Computed values

We ran HISS on orthorhombic Ta6MoW4Ru [Imm2] and found that its calculated Eg is 0.00 eV.
We ran r²SCAN+rVV10 on 1T-TaS2/monolayer BiOCl and found that its Wad (unrelaxed) is 0.232 J/m^2, its interlayer spacing at the contact is 3.19 Å and its WF of the contact is 5.20 eV.
We ran r²SCAN+rVV10 on R-3m PtCoO2(01-12) on P4/nmm ThOTe(001) (remark: this method failed a lab check: work of separation) and found that its interfacial work of separation is 0.508 J/m^2.
We ran DFT (r2SCAN) on tetragonal GaAl3P2Sb2 [P-4m2] (-1% uniaxial strain along [001]) and found that its lowest Γ-point phonon frequency excluding acoustic modes (imaginary reported as negative) is 57.83 cm-1.